Q: What does DD-r²SCANH with spin-orbit coupling give for SrCa7Sb8S16F8 (#1)?
A: The calculated band gap is 1.6 eV.